| Formula | Symmetry | System | Functional | Remark | Result |
|---|---|---|---|---|---|
| KSbF4 | Pmmn | - | DFT-r2SCAN | - | energy above hull (E_hull) 0.0 meV/atom; E_coh per atom 3.89 eV/atom; calculated density 3.71 g/cm^3; SOC-corrected formation energy -2.734 eV/atom |
| orthorhombic HfIr6Sn | Cmmm, orthorhombic | atomic ordering with Cmmm symmetry | PET-MAD-S 1.6 (machine-learned potential) | - | transverse acoustic velocity vT in polycrystalline form 2.736 km/s; Debye temperature ΘD from the average sound velocity 363.9 K |
| orthorhombic LaIn6Sn | Cmmm, orthorhombic | 119Sn Mössbauer spectrum | DFT-r2SCAN | - | Sn Mössbauer isomer shift with respect to CaSnO3 or SnO2 2.38 mm/s; QS(Sn) 1.22 mm/s; principal EFG component Vzz at the Sn site -14.7 ×10²¹ V/m²; asymmetry parameter η of the Sn EFG tensor 0.06 |
| monoclinic Ba2TbAg5S6 | C2/m, monoclinic | - | DFT-r2SCAN | 4f levels left out | energy above hull (E_hull) 0.0 meV/atom; calculated density 5.93 g/cm^3 |
| monoclinic Sr3MoN4 | C2/c, monoclinic | - | DFT-r2SCAN | - | bulk elastic modulus 74 GPa |
| rhombohedral Y2Sc3AgSe8 | R3m, rhombohedral | - | DFT-PBEsol | - | lowest q = 0 optical phonon frequency ν_opt (minus sign if imaginary) 50.44 cm⁻¹ |
| trigonal copper indium diselenide | P3m1, trigonal | at T = 300 K | r²SCAN+rVV10 | - | phonon frequency at 50% of cumulative κ_lat (grain size 100 nm) 41 cm⁻¹; phonon frequency at 90% of cumulative κ_lat (grain size 100 nm) 72 cm⁻¹ |
| hexagonal WC(10-10)/sulvanite-type Cu3TaTe4(110) junction | - | - | r²SCAN+rVV10 | - | shortest distance across the interface 2.02 Å; interface dipole barrier 1.17 eV |
| monoclinic Ni8ZnGe2 | C2/m, monoclinic | - | DFT-r2SCAN | - | unscreened plasma energy of the conduction electrons 3.86 eV; smallest principal Drude plasma energy ħω_p 3.65 eV; energy of the lowest-lying plasmon 17.68 eV; LSPR quality factor −ε′/ε″ (λ = 633 nm) 0.48; solar absorptivity of the opaque material 37 %; visible light transmittance of a 10 nm film 30 % |
| non-crystalline Al0.7P0.3O1.8 | - | - | r²SCAN+rVV10 | a learned potential made the glass | mass density (ρ) 2.87 g/cm^3 |
| monoclinic Y8RhCu2 | C2/m, monoclinic | - | DFT-r2SCAN | - | theoretical band gap 0.00 eV |
| tetragonal CaEr4Sb4Te | I4/mmm, tetragonal | - | DFT-r2SCAN | - | enthalpy of formation -1.43 eV/atom |
| ScRhIrSn | I-4m2 | - | DFT-r2SCAN | - | ε2^inter(0.5 eV) 9.5; ε2^inter(0.75 eV) 10; ε2^inter(1 eV) 16; ε2^inter(1.25 eV) 15; ε2^inter(1.5 eV) 15; ε2^inter(2 eV) 18 |
| zircon-type yttrium arsenate | - | As monovacancy (VAs), at the chemical potential limit most favorable to the defect | r²SCAN with HSE06 band edges | further charges may be stable | formation energy in the +1 charge state with the Fermi level at the valence band maximum 3.34 eV; formation energy in the 0 charge state with the Fermi level at the valence band maximum 6.39 eV; formation energy in the -1 charge state with the Fermi level at the valence band maximum 9.78 eV; formation energy in the -2 charge state with the Fermi level at the valence band maximum 13.81 eV; formation energy in the -3 charge state with the Fermi level at the valence band maximum 17.74 eV; formation energy in the -4 charge state with the Fermi level at the valence band maximum 22.05 eV |
| hexagonal calcium zinc oxysulfide | P63mc, hexagonal | - | DFT (LDA) | - | mean atomic volume 16.3 Å3/atom |
| monoclinic Cu7Al3 | C2/m, monoclinic | - | DFT-r2SCAN | - | width of the hyperbolic region 0.00 eV; mean imaginary part of the interband dielectric function from 800 to 2500 nm 12 |
| monoclinic Ba5Cd2As4O2 | C2/m, monoclinic | - | r²SCAN+rVV10 | - | hole effective mass along the b axis 0.21 m_0; hole effective mass mh* at 18° from the (100) normal 0.98 m_0; hole effective mass at 18° from the c axis 1.9 m_0 |
| hexagonal SrNiSb | P-6m2, hexagonal | - | r²SCAN+rVV10 | - | dip position in the reflection spectrum 410 nm; dip reflectance 16 % |
| tetragonal Hf4CoP | P4/mcc, tetragonal | (100) slab, terminated by a half layer of P over Hf | DFT-r2SCAN | - | shift of the outer P atoms toward the vacuum, relative to the slab midplane -0.27 Å |
| monoclinic V5Se4 | C2/m, monoclinic | at T = 600 K | DFT-r2SCAN | - | cutoff frequency for 50% of the phonon heat transport 63 cm⁻¹; cutoff frequency for 90% of the phonon heat transport 138 cm⁻¹ |
| hexagonal La2AuZnSi2 | P-6m2, hexagonal | - | DFT-PBEsol | - | bulk elastic modulus 89 GPa |
| RbPbInBr6 | P-31c | - | r²SCAN+rVV10 | - | mean Bader atomic volume of rubidium 29.5 Å³; mean Bader atomic volume of lead 25.9 Å³; mean Bader atomic volume of indium 15.2 Å³; mean Bader atomic volume of bromine 42.3 Å³ |
| SrSe | R3m | - | r²SCAN+rVV10 | - | mean Bader atomic volume of strontium 20.0 Å³; mean Bader atomic volume of selenium 41.3 Å³ |
| tetragonal Pt8PTe7 | P-4m2, tetragonal | - | DFT-r2SCAN | - | theoretical band gap 0.00 eV |